Calculations on SmZn3 (Pnma) with r2SCAN meta-GGA yield an orbital-resolved DOS at EF for Sm 5d (eV⁻¹ per Sm atom) of 1.08 and an orbital-resolved DOS at EF for Zn 3d (eV⁻¹ per Zn atom) of 0.010.

With r2SCAN meta-GGA, we obtain for O6Sc3Y (Ia-3) (at 600 K) a frequency at 50% cumulative lattice thermal conductivity of 71 1/cm and a frequency at 90% cumulative lattice thermal conductivity of 157 1/cm.

With r2SCAN meta-GGA, we obtain for CCr2LaSi2 (P4/mmm) a resistivity–mean free path product along the worst axis of 36.3 ×10⁻¹⁶ Ω m².

Calculations on platinum difluoride (P42/mnm) (on the lattice of NiF2) with DFT-LDA (remark: doubtful: a missing or small moment may come from starting with too little spin, or none) yield a DOS within ~0.2 eV of EF of 0.553 states/eV per atom.

Calculations on Cu2O2SeTeY2 (P4mm) with r2SCAN + SOC yield an intrinsic carrier concentration at 900 K of 1.1e+16 cm⁻³.

Calculations on CaF6He2Hf (Fm-3m) with DFT (PBEsol) yield a lowest Γ-point phonon frequency excluding acoustic modes (imaginary reported as negative) of 51.09 1/cm, a mean clamped-ion dielectric constant of 2.004, a long-wavelength index of refraction (isotropic average) of 1.416 and an optical anisotropy Δn (ne − no) of 0.000.

Calculations on the Si_B defect in BSe3Tl3 (P21/m) with r2SCAN+rVV10 with HSE06 band edges yield an E(+1/0) - E_VBM of 0.66 eV, an E_CBM - E(+1/0) of 0.57 eV, an E(0/-1) - E_VBM of 0.68 eV and an E_CBM - E(0/-1) of 0.55 eV.

With r2SCAN meta-GGA, we obtain for BaCaGa (P4/nmm) a V/N of 36.7 A^3/atom.

With r2SCAN+D4, we obtain for erbium dichloride (F-43m) a V/N of 24.5 A^3/atom.

With r2SCAN meta-GGA, we obtain for the F_O-Si_Hf complex in hafnon (hafnium silicate) a minimum computed energy of the pair at 4.04 Å relative to the pair at its shortest separation (total charge +1) of 0.89 eV, a minimum computed energy of the pair at 4.24 Å relative to the pair at its shortest separation (total charge +1) of 0.65 eV, a minimum computed energy of the pair at 4.35 Å relative to the pair at its shortest separation (total charge +1) of 0.90 eV, a minimum computed energy of the pair at 4.53 Å relative to the pair at its shortest separation (total charge +1) of 0.70 eV and a minimum computed energy of the pair at 4.89 Å relative to the pair at its shortest separation (total charge +1) of 0.81 eV.

Calculations on Cs3Cu2I5 (Pnma) with r2SCAN+rVV10 yield a m*h,b of 10 m0, a hole eff. mass (c direction) of 25 m0 and a hole effective mass along a of 33 m0.

With r2SCAN meta-GGA, we obtain for SrNiIrAl5 (Imm2) a reflectivity (450 nm) of 47 %, a reflectivity (550 nm) of 52 %, a reflectivity (633 nm) of 56 % and a reflectivity (650 nm) of 57 %.

Calculations on Cs2F6KMn (Fm-3m) with HSE06+D3 (remark: in the listed cell's axes, as a mean over any domains of the calculated I4/mmm structure) yield an elastic stiffness constant C11 of 74.6 GPa, an elastic stiffness constant C12 of 21.5 GPa, an elastic stiffness constant C13 of 21.5 GPa, an elastic stiffness constant C33 of 74.6 GPa, an elastic stiffness constant C44 of 15.8 GPa and an elastic stiffness constant C66 of 15.8 GPa.

With r2SCAN+rVV10, we obtain for ZrV2S5 (P-1) a formation enthalpy of -1.39 eV/atom.

Calculations on Ni3Au2In2 (R-3m) with r2SCAN meta-GGA yield a shortest Ni–In bond length of 2.53 Å and a shortest Ni–Au bond length of 2.61 Å.

With HSE06 hybrid DFT, we obtain for AlCrO8W2 (P2/c) a calculated E_gap of 1.40 eV.